Calculated properties

rhodonite (MnSiO3) by r2SCAN+U → constant-volume heat capacity (Cv, 50 K) 12.5 J/(mol K), constant-volume heat capacity (Cv, 100 K) 35.5 J/(mol K), constant-volume heat capacity (Cv, 200 K) 67.0 J/(mol K), constant-volume heat capacity (Cv, 298 K) 85.0 J/(mol K), constant-volume heat capacity (Cv, 600 K) 110.0 J/(mol K), constant-volume heat capacity (Cv, 1000 K) 118.5 J/(mol K) [measured: heat capacity = 85.9 J/(mol K) (294.8 K)]
K6IBr5 [C2/m, no. 12] by r2SCAN+rVV10 → constant-volume heat capacity (Cv, 50 K) 173 J/(mol K), constant-volume heat capacity (Cv, 100 K) 254 J/(mol K), constant-volume heat capacity (Cv, 200 K) 287 J/(mol K), constant-volume heat capacity (Cv, 298 K) 294 J/(mol K), constant-volume heat capacity (Cv, 600 K) 298 J/(mol K), constant-volume heat capacity (Cv, 1000 K) 299 J/(mol K)
PtFeHf2Sb2 [I-42d, no. 122] by r2SCAN → constant-volume heat capacity (Cv, 50 K) 44.4 J/(mol K), constant-volume heat capacity (Cv, 100 K) 99.6 J/(mol K), constant-volume heat capacity (Cv, 200 K) 133.2 J/(mol K), constant-volume heat capacity (Cv, 298 K) 142.2 J/(mol K), constant-volume heat capacity (Cv, 600 K) 147.6 J/(mol K), constant-volume heat capacity (Cv, 1000 K) 148.8 J/(mol K)
D024 HfPt3 [P63/mmc] by r2SCAN → constant-volume heat capacity (Cv, 50 K) 41.2 J/(mol K), constant-volume heat capacity (Cv, 100 K) 77.2 J/(mol K), constant-volume heat capacity (Cv, 200 K) 93.2 J/(mol K), constant-volume heat capacity (Cv, 298 K) 96.8 J/(mol K), constant-volume heat capacity (Cv, 600 K) 99.2 J/(mol K), constant-volume heat capacity (Cv, 1000 K) 99.6 J/(mol K)
In2ZnSe2S2 [C2, no. 5] by r2SCAN+rVV10 → constant-volume heat capacity (Cv, 50 K) 58.1 J/(mol K), constant-volume heat capacity (Cv, 100 K) 108.5 J/(mol K), constant-volume heat capacity (Cv, 200 K) 150.5 J/(mol K), constant-volume heat capacity (Cv, 298 K) 162.4 J/(mol K), constant-volume heat capacity (Cv, 600 K) 171.5 J/(mol K), constant-volume heat capacity (Cv, 1000 K) 173.6 J/(mol K)
InSbS4 [Imma, no. 74] by r2SCAN → constant-volume heat capacity (Cv, 50 K) 33.6 J/(mol K), constant-volume heat capacity (Cv, 100 K) 78.6 J/(mol K), constant-volume heat capacity (Cv, 200 K) 123.0 J/(mol K), constant-volume heat capacity (Cv, 298 K) 136.2 J/(mol K), constant-volume heat capacity (Cv, 600 K) 146.4 J/(mol K), constant-volume heat capacity (Cv, 1000 K) 148.2 J/(mol K)
MgFeIrO6 [P-31c] by r2SCAN+U → constant-volume heat capacity (Cv, 50 K) 17.1 J/(mol K), constant-volume heat capacity (Cv, 100 K) 56.7 J/(mol K), constant-volume heat capacity (Cv, 200 K) 127.8 J/(mol K), constant-volume heat capacity (Cv, 298 K) 167.4 J/(mol K), constant-volume heat capacity (Cv, 600 K) 207.0 J/(mol K), constant-volume heat capacity (Cv, 1000 K) 217.8 J/(mol K)
ordered BaSe0.2S0.8 [Immm, no. 71] by r2SCAN+rVV10 → constant-volume heat capacity (Cv, 50 K) 21.2 J/(mol K), constant-volume heat capacity (Cv, 100 K) 37.6 J/(mol K), constant-volume heat capacity (Cv, 200 K) 46.2 J/(mol K), constant-volume heat capacity (Cv, 298 K) 48.2 J/(mol K), constant-volume heat capacity (Cv, 600 K) 49.4 J/(mol K), constant-volume heat capacity (Cv, 1000 K) 49.8 J/(mol K)
SrBi2Al2O7 [R32] by r2SCAN → constant-volume heat capacity (Cv, 50 K) 61 J/(mol K), constant-volume heat capacity (Cv, 100 K) 114 J/(mol K), constant-volume heat capacity (Cv, 200 K) 182 J/(mol K), constant-volume heat capacity (Cv, 298 K) 224 J/(mol K), constant-volume heat capacity (Cv, 600 K) 275 J/(mol K), constant-volume heat capacity (Cv, 1000 K) 289 J/(mol K)
SnCdAsP [I212121, no. 24] by r2SCAN+rVV10 → constant-volume heat capacity (Cv, 50 K) 34.8 J/(mol K), constant-volume heat capacity (Cv, 100 K) 62.0 J/(mol K), constant-volume heat capacity (Cv, 200 K) 85.6 J/(mol K), constant-volume heat capacity (Cv, 298 K) 92.8 J/(mol K), constant-volume heat capacity (Cv, 600 K) 98.0 J/(mol K), constant-volume heat capacity (Cv, 1000 K) 99.2 J/(mol K)
WBa3O6 [P-1, no. 2] by r2SCAN → constant-volume heat capacity (Cv, 50 K) 65 J/(mol K), constant-volume heat capacity (Cv, 100 K) 120 J/(mol K), constant-volume heat capacity (Cv, 200 K) 180 J/(mol K), constant-volume heat capacity (Cv, 298 K) 208 J/(mol K), constant-volume heat capacity (Cv, 600 K) 237 J/(mol K), constant-volume heat capacity (Cv, 1000 K) 245 J/(mol K)
Ba2SrCaSe4 [P2/m] by r2SCAN+rVV10 → constant-volume heat capacity (Cv, 50 K) 90.4 J/(mol K), constant-volume heat capacity (Cv, 100 K) 157.6 J/(mol K), constant-volume heat capacity (Cv, 200 K) 187.2 J/(mol K), constant-volume heat capacity (Cv, 298 K) 193.6 J/(mol K), constant-volume heat capacity (Cv, 600 K) 198.4 J/(mol K), constant-volume heat capacity (Cv, 1000 K) 199.2 J/(mol K)
Fe2TiO5 [Cmcm] by r2SCAN+U → constant-volume heat capacity (Cv, 50 K) 14.4 J/(mol K), constant-volume heat capacity (Cv, 100 K) 53.6 J/(mol K), constant-volume heat capacity (Cv, 200 K) 117.6 J/(mol K), constant-volume heat capacity (Cv, 298 K) 151.2 J/(mol K), constant-volume heat capacity (Cv, 600 K) 184.8 J/(mol K), constant-volume heat capacity (Cv, 1000 K) 193.6 J/(mol K) [measured: heat capacity = 164.3 J/(mol K) (pseudobrookite, 298 K)]
Ca3C3Se [P1, no. 1] by r2SCAN → constant-volume heat capacity (Cv, 50 K) 30.1 J/(mol K), constant-volume heat capacity (Cv, 100 K) 76.3 J/(mol K), constant-volume heat capacity (Cv, 200 K) 120.4 J/(mol K), constant-volume heat capacity (Cv, 298 K) 137.9 J/(mol K), constant-volume heat capacity (Cv, 600 K) 158.9 J/(mol K), constant-volume heat capacity (Cv, 1000 K) 167.3 J/(mol K)
wurtzite-stannite MgCu2SiS4 by r2SCAN → constant-volume heat capacity (Cv, 50 K) 43.2 J/(mol K), constant-volume heat capacity (Cv, 100 K) 92.8 J/(mol K), constant-volume heat capacity (Cv, 200 K) 150.4 J/(mol K), constant-volume heat capacity (Cv, 298 K) 173.6 J/(mol K), constant-volume heat capacity (Cv, 600 K) 192.0 J/(mol K), constant-volume heat capacity (Cv, 1000 K) 196.8 J/(mol K)
Al20Cr2Ca [Fd-3m, no. 227] by r2SCAN → constant-volume heat capacity (Cv, 50 K) 71 J/(mol K), constant-volume heat capacity (Cv, 100 K) 253 J/(mol K), constant-volume heat capacity (Cv, 200 K) 446 J/(mol K), constant-volume heat capacity (Cv, 298 K) 511 J/(mol K), constant-volume heat capacity (Cv, 600 K) 557 J/(mol K), constant-volume heat capacity (Cv, 1000 K) 568 J/(mol K)
weberite-type TaHo3O7 by r2SCAN → constant-volume heat capacity (Cv, 50 K) 44 J/(mol K), constant-volume heat capacity (Cv, 100 K) 101 J/(mol K), constant-volume heat capacity (Cv, 200 K) 177 J/(mol K), constant-volume heat capacity (Cv, 298 K) 217 J/(mol K), constant-volume heat capacity (Cv, 600 K) 256 J/(mol K), constant-volume heat capacity (Cv, 1000 K) 267 J/(mol K)
SnCu2BaS4 [P3121, no. 152] by r2SCAN → constant-volume heat capacity (Cv, 50 K) 66.4 J/(mol K), constant-volume heat capacity (Cv, 100 K) 124.0 J/(mol K), constant-volume heat capacity (Cv, 200 K) 171.2 J/(mol K), constant-volume heat capacity (Cv, 298 K) 185.6 J/(mol K), constant-volume heat capacity (Cv, 600 K) 196.0 J/(mol K), constant-volume heat capacity (Cv, 1000 K) 198.4 J/(mol K)
KSbB2O6 [Cc] by r2SCAN → constant-volume heat capacity (Cv, 50 K) 29 J/(mol K), constant-volume heat capacity (Cv, 100 K) 70 J/(mol K), constant-volume heat capacity (Cv, 200 K) 124 J/(mol K), constant-volume heat capacity (Cv, 298 K) 158 J/(mol K), constant-volume heat capacity (Cv, 600 K) 210 J/(mol K), constant-volume heat capacity (Cv, 1000 K) 233 J/(mol K)
GaDy3O6 [Cmc21, no. 36] by r2SCAN → constant-volume heat capacity (Cv, 50 K) 35 J/(mol K), constant-volume heat capacity (Cv, 100 K) 87 J/(mol K), constant-volume heat capacity (Cv, 200 K) 160 J/(mol K), constant-volume heat capacity (Cv, 298 K) 198 J/(mol K), constant-volume heat capacity (Cv, 600 K) 234 J/(mol K), constant-volume heat capacity (Cv, 1000 K) 244 J/(mol K)
CaCTeO5 [Pbca, no. 61] by r2SCAN → constant-volume heat capacity (Cv, 50 K) 24.8 J/(mol K), constant-volume heat capacity (Cv, 100 K) 66.4 J/(mol K), constant-volume heat capacity (Cv, 200 K) 112.0 J/(mol K), constant-volume heat capacity (Cv, 298 K) 136.8 J/(mol K), constant-volume heat capacity (Cv, 600 K) 172.8 J/(mol K), constant-volume heat capacity (Cv, 1000 K) 188.0 J/(mol K)
SnCr2TeO8 [Cmmm, no. 65] by r2SCAN+U → constant-volume heat capacity (Cv, 50 K) 17 J/(mol K), constant-volume heat capacity (Cv, 100 K) 68 J/(mol K), constant-volume heat capacity (Cv, 200 K) 158 J/(mol K), constant-volume heat capacity (Cv, 298 K) 212 J/(mol K), constant-volume heat capacity (Cv, 600 K) 271 J/(mol K), constant-volume heat capacity (Cv, 1000 K) 289 J/(mol K)
Cr5MgSe8 [F-43m, no. 216] by r2SCAN → constant-volume heat capacity (Cv, 50 K) 92 J/(mol K), constant-volume heat capacity (Cv, 100 K) 211 J/(mol K), constant-volume heat capacity (Cv, 200 K) 302 J/(mol K), constant-volume heat capacity (Cv, 298 K) 326 J/(mol K), constant-volume heat capacity (Cv, 600 K) 343 J/(mol K), constant-volume heat capacity (Cv, 1000 K) 347 J/(mol K)
CoMgSr3O6 [C2/c, no. 15] by r2SCAN+U → constant-volume heat capacity (Cv, 50 K) 29 J/(mol K), constant-volume heat capacity (Cv, 100 K) 92 J/(mol K), constant-volume heat capacity (Cv, 200 K) 180 J/(mol K), constant-volume heat capacity (Cv, 298 K) 222 J/(mol K), constant-volume heat capacity (Cv, 600 K) 260 J/(mol K), constant-volume heat capacity (Cv, 1000 K) 268 J/(mol K)